{"formula": "La4AsS7", "sg": "P-4m2", "xc": "SevenNet-0 (machine-learned potential)", "unit cell volume [Å³]": 275.2, "number of formula units Z": 1, "volume per atom [Å³]": 22.94}
{"formula": "Ti2RuO6", "sg": "P312, no. 149", "xc": "GGA-PBEsol", "unit cell volume (Z = 1) [Å³]": 91.80, "volume per atom [Å³]": 10.20}
{"formula": "Li31Zr16N31", "sg": "Cm", "xc": "r²SCAN", "unit cell volume [Å³]": 1622, "number of formula units Z": 2}
{"formula": "LaBaBS4", "sg": "C2/m, no. 12", "xc": "r²SCAN", "unit cell volume [Å³]": 690.7, "number of formula units Z": 4}
{"formula": "YP (yttrium phosphide)", "sg": "Fm-3m, no. 225", "xc": "GGA-PBE", "unit cell volume (Z = 4) [Å³]": 182.1, "volume per atom [Å³]": 22.77}
{"formula": "AgDySe2", "sg": "R-3m, no. 166", "xc": "MACE-MPA-0 (machine-learned potential)", "unit cell volume (hexagonal axes, Z = 3) [Å³]": 296.5}
{"formula": "CoCuBa2N2", "sg": "P21/c, no. 14", "xc": "r²SCAN", "unit cell volume (Z = 8) [Å³]": 995.0, "volume per atom [Å³]": 20.73}
{"formula": "PdRuY2C", "sg": "P4/mmm, no. 123", "xc": "r²SCAN", "unit cell volume (5 atoms) [Å³]": 93.55}
{"formula": "FeVTa2", "sg": "P4/mmm, no. 123", "xc": "r²SCAN", "remark": "doubtful", "unit cell volume [Å³]": 60.03, "number of formula units Z": 1}
{"formula": "Li2NpZr2S6", "sg": "C2/m", "xc": "r²SCAN", "unit cell volume [Å³]": 457.2, "number of formula units Z": 2, "volume per atom [Å³]": 20.78}
{"formula": "Pt4AsTe3", "sg": "R-3m, no. 166", "xc": "r²SCAN", "unit cell volume (hexagonal axes) [Å³]": 1103, "number of atoms in the cell": 48, "volume per atom [Å³]": 22.97}
{"formula": "TaGa", "sg": "P21/m", "xc": "r2SCAN+SOC", "unit cell volume [Å³]": 64.69, "number of atoms in the cell": 4}
{"formula": "SnHf3O8", "sg": "C222, no. 21", "xc": "GGA-PBEsol", "unit cell volume (Z = 2) [Å³]": 331.4, "volume per atom [Å³]": 13.81}
{"formula": "RbAlV3O8", "sg": "Cm", "xc": "r2SCAN+U", "unit cell volume (26 atoms) [Å³]": 286.0}
{"formula": "Ba4SbI2Cl3", "sg": "Cm, no. 8", "xc": "GGA-PBEsol", "unit cell volume (Z = 2) [Å³]": 844.0}
{"formula": "Sc3SbTe3", "sg": "Pm-3m, no. 221", "xc": "r²SCAN", "unit cell volume [Å³]": 198.8, "number of formula units Z": 1}
{"formula": "ordered InP0.5As0.25Sb0.25", "sg": "I-42m, no. 121", "xc": "DFT-LDA", "unit cell volume (16 atoms) [Å³]": 445.4}
{"formula": "Al2BaC2", "sg": "I4/mcm, no. 140", "xc": "r²SCAN", "unit cell volume (Z = 4) [Å³]": 385.2, "volume per atom [Å³]": 19.26}
{"formula": "Li2CsSb", "sg": "R-3m, no. 166", "xc": "MACE-MPA-0+D3(BJ) (machine-learned potential)", "unit cell volume (hexagonal axes) [Å³]": 366.9, "number of atoms in the cell": 12}
{"formula": "In2ZnAg3", "sg": "P4/mmm, no. 123", "xc": "DFT-LDA", "unit cell volume (6 atoms) [Å³]": 106.5}
{"formula": "VW2N3", "sg": "R32", "xc": "MS-PBEl", "unit cell volume (hexagonal axes, Z = 3) [Å³]": 174.6, "volume per atom [Å³]": 9.697}
{"formula": "V4Nb2O9", "sg": "Pbcn, no. 60", "xc": "r2SCAN+U", "unit cell volume (Z = 4) [Å³]": 667.8}
{"formula": "Sc2O3", "sg": "R-3c", "xc": "GGA-PBEsol", "unit cell volume (hexagonal axes) [Å³]": 347.2, "number of atoms in the cell": 30, "volume per atom [Å³]": 11.57}
{"formula": "MoTlCl6", "sg": "R-3m, no. 166", "xc": "r2SCAN+U+rVV10", "unit cell volume (hexagonal axes, 24 atoms) [Å³]": 630.0}